DFT results

- K$_{2}$Ca$_{2}$(CO$_{3}$)$_{3}$ [R3]: r²SCAN nearest neighbours (C–O) 1.28 Å, nearest neighbours (Ca–O) 2.38 Å, nearest neighbours (K–O) 2.69 Å
- amorphous Si83Ta9Y8 oxide: a learned potential density 2.841 g/cm³, number density 65.263 atoms/nm³, mean coordination of the cations 4.251